CsPbPO$_{4}$ (Pnma); r2SCAN meta-GGA; root-mean-square displacement of Cs along one axis at 298 K 0.145 Å; root-mean-square displacement of Pb along one axis at 298 K 0.131 Å; root-mean-square displacement of P along one axis at 298 K 0.117 Å; root-mean-square displacement of O along one axis at 298 K 0.152 Å
Li2SiF6 (P321); r2SCAN meta-GGA; root-mean-square displacement of Li along one axis at 298 K 0.127 Å; root-mean-square displacement of Si along one axis at 298 K 0.082 Å; root-mean-square displacement of F along one axis at 298 K 0.104 Å
La$_{3}$PdO$_{6}$ (R-3); r2SCAN meta-GGA; root-mean-square displacement of La along one axis at 298 K 0.071 Å; root-mean-square displacement of Pd along one axis at 298 K 0.064 Å; root-mean-square displacement of O along one axis at 298 K 0.087 Å
Sc$_{6}$NiTe$_{2}$ (P-62m); r2SCAN meta-GGA; root-mean-square displacement of Sc along one axis at 298 K 0.097 Å; root-mean-square displacement of Ni along one axis at 298 K 0.148 Å; root-mean-square displacement of Te along one axis at 298 K 0.082 Å